* thorium(IV) phosphide (I-43d): HSE06 + SOC undoped Seebeck coefficient at room temperature in the density-of-states scattering model -833 μV K⁻¹, undoped Seebeck coefficient at 600 K in the density-of-states scattering model -455 μV K⁻¹, undoped Seebeck coefficient at 900 K in the density-of-states scattering model -312 μV K⁻¹
* Ag2 Pr1 Sn2 (I4/mmm): r2SCAN+rVV10 bulk modulus K 79 GPa
* diamond-cubic silicon, O–vacancy pair moving on the Si sublattice, q = -1, unpaired electrons: 1: RPA+ on HSE06's orbitals (remark: The program warned of excitonic_instability at the lowest form or on the highest hop, so an electronic state may not be the lowest; In HSE06 the form with 3 unpaired electrons is 0.09 eV lower, and its own barrier is 2.28 eV; The program warned of gap_may_close and lost_moment; this method missed its lab check) three-dimensional diffusion barrier 1.52 eV
* lanthanum oxysulfate (C2/c): an optimally tuned hybrid with spin-orbit coupling computed E_gap 7.6 eV [observed: band gap 5.3 eV (monoclinic)]